{"compound": "Au3 Bi1 Te4", "space_group": "C2/m", "method": "r2SCAN", "mean distance from the Au site to its 6 nearest neighbours [Å]": 3.017}